According to DFT-PBEsol, Ga2AgLiS4 [No. 121] has a volume of the unit cell (16 atoms) of 322.5 Å³. At the DFT-r2SCAN level, ZnYPO [No. 166] shows a unit-cell volume (hexagonal axes) of 394.1 Å³, a number of formula units Z of 6 and a volume per atom of 16.42 Å³. At the r²SCANh level, Bi7Ca12Ge12SbO48 [No. 148] shows a unit cell volume (hexagonal axes) of 3247 Å³ and a number of formula units Z of 3. At the DFT-HSE06 level, ZnCd2Hg4STe6 [Cm] shows a unit cell volume (28 atoms) of 921.4 Å³. At the DFT-r2SCAN level, ordered In0.5Ga0.5Sb [No. 156] shows a unit cell volume of 128.2 Å³, a number of atoms in the cell of 4 and a volume per atom of 32.06 Å³. At the PET-OMAD-S (machine-learned potential) level, silicon [No. 12] shows a conventional cell volume (16 atoms) of 333.1 Å³ and a volume per atom of 20.82 Å³. At the DFT-PBEsol level, BeMgGe2As4 [No. 82] shows a unit cell volume of 353.4 Å³ and a number of formula units Z of 2. According to r²SCAN+rVV10, Bi2YbTe4 [No. 166] has a unit cell volume (hexagonal axes, 21 atoms) of 715.5 Å³. At the DFT-r2SCAN level, AlMg2AgS4 [No. 121] shows a unit cell volume (16 atoms) of 351.5 Å³ and a volume per atom of 21.97 Å³. At the DFT-r2SCAN level, SnZnCuCrVMg [No. 8] shows a unit cell volume of 2317 Å³ and a number of atoms in the cell of 144. According to DFT-HSE06, BiOsSe [No. 14] has a volume of the conventional unit cell of 251.4 Å³, a number of atoms in the cell of 12 and a volume per atom of 20.95 Å³. At the DFT-PBEsol level, Y2CrMoCSi2 [Cm] shows a cell volume V (Z = 2) of 228.3 Å³.